Computed values

Task: estimate the DFT-HSE06 result for Ca<sub>3</sub>BiP (Pm-3m).
Answer: theoretical band gap 0.62 eV

Q: What does DFT-r2SCAN give for dilute B<sub>Si</sub> in tau4-FeAl<sub>3</sub>Si<sub>2</sub> (Pbcn)?
A: The heat of solution at saturation is 1.54 eV and the change of volume is -5.8 Å³ per solute atom.

Q: What does DFT-HSE06 give for SbGa<sub>3</sub>Se<sub>4</sub>Te<sub>2</sub> (Cm) (-0.8% uniaxial strain along [100])?
A: The theoretical smallest direct gap is 1.802 eV.

Q: What does DFT-r2SCAN give for LaRh2PdGa4 (R-3m)?
A: The reflectance (450 nm) is 47 %, the reflectance (550 nm) is 49 %, the reflectance (633 nm) is 53 % and the reflectance (650 nm) is 52 %.

Task: estimate the DFT-r2SCAN result for ordered Sr<sub>0.5</sub>Ca<sub>0.5</sub>TiO<sub>3</sub> (Pmc2<sub>1</sub>).
Answer: shear modulus 92 GPa and Young's modulus 230 GPa

Task: estimate the r²SCAN+DMFT at 600 K with J = 0.64 eV and a fixed double counting result for Mn<sub>3</sub>Fe<sub>3</sub>Si<sub>2</sub>B (P-62m) (j: 0.64, double counting: fixed, bands: r2scan, kelvin: 600).
Answer: magnetic ions' share of the states at the poorer edge of the gap by DMFT, taken as 0 if there is no gap or a wide band sets it 0.00 %

Q: What does r²SCAN with HSE06 band edges give for O<sub>P</sub> in 2-MnP<sub>4</sub> (site 2i at 0.3 0.65 0.42) (remark: further charges may be stable)?
A: The transition level above valence band (0/-1) is 1.08 eV, the transition level below conduction band (0/-1) is 0.45 eV, the transition level above valence band (-1/-3) is 1.26 eV and the transition level below conduction band (-1/-3) is 0.28 eV.

Task: estimate the a dielectric-dependent hybrid+SOC result for the calcium zirconate/KTa<sub>x</sub>Nb<sub>1−x</sub>O<sub>3</sub> (x = 0.75) interface, strained to SrTiO<sub>3</sub> (001).
Answer: hole barrier from the first layer into the second -0.139 eV, theoretical first layer's gap 6.229 eV and theoretical second layer's gap 3.551 eV

Q: What does DFT-r2SCAN give for La<sub>6</sub>MgCo<sub>3</sub> (Cmc2<sub>1</sub>)?
A: The plasma frequency is 1.43 eV, the rms Fermi velocity is 1.71 ×10⁵ m/s, the resistivity times mean free path is 44.1 ×10⁻¹⁶ Ω m², the lowest plasma frequency is 1.20 eV, the highest plasma frequency is 1.71 eV and the resistivity times mean free path along best axis is 31.9 ×10⁻¹⁶ Ω m².

Q: What does DFT-r2SCAN give for RbCrS<sub>2</sub> (R3m)?
A: The largest spin moment on one atom is 2.982 μB.

Q: What does r²SCAN+rVV10 give for a (170)-oriented BaSrZn<sub>3</sub> surface (Cmcm) (Zn (out of SrZn) termination above Sr (out of SrZn), Ba (out of BaZn), Zn, Zn (out of BaZn), SrZn, Sr (out of SrZn) and BaZn)?
A: The work function is 2.51 eV.

Task: estimate the r²SCAN+U result for Na2SrCoO4 (I-42m).
Answer: net moment 0.62 μB/atom